Calculated properties

Calculations on Co$_{4}$TiZr$_{3}$Ge$_{4}$ (Pm, no. 6) (uniaxially strained by +1.6% along [100]) with r²SCAN yield a maximum first-shell Zr–neighbour separation r$_{max}$ of 3.463 Å and a ⟨ε$_{⊥}$⟩ of -0.401 %. With r²SCAN, we obtain for BaAl2ZrO6 (P21/c) (+2.4% biaxial strain in the (001) plane) a maximum first-shell Zr–neighbour separation r$_{max}$ of 2.309 Å and a strain perpendicular to the (001) plane of -2.421 %.